First-principles data

1. ScGeSbTe4 (space group #62), temperature: 300: Boltzmann equation in r²SCAN+rVV10 directionally averaged lattice thermal conductivity κL at 300 K from the r2SCAN phonon BTE 1.19 W m⁻¹ K⁻¹, r2SCAN BTE phonon thermal conductivity κph in the direction of poorest heat conduction at 300 K 0.70 W m⁻¹ K⁻¹, ratio of maximum to minimum directional lattice thermal conductivity at 300 K from the Boltzmann transport equation with the r2SCAN functional 2.97, mean relative spectral width of the phonon modes at 300 K from Boltzmann transport theory at the r²SCAN level 2.04 %, r2SCAN BTE coherent share of κ_lat at 300 K 11.53 %
2. AgGaTeSe (space group Cc), Mg on Ga's site, in the growth that favours it most: r²SCAN+rVV10 with HSE06 band edges defect formation energy of the 0 charge state for EF at the valence band edge 1.25 eV, defect formation energy of the -1 charge state for EF at the valence band edge 1.28 eV